First-principles data

According to DFT-r2SCAN, NaNdP4O12 (space group No. 14) has an electron DOS effective mass of 0.65 m₀, a conduction band effective density of states Nc at 300 K of 1.3e+19 per cm³, a gap to the next-higher conduction band of 0.30 eV, a mh* of 9.3 m₀, a valence-band density-of-states effective mass of 11 m₀ and a 300 K effective density of valence-band states NV of 9e+20 per cm³.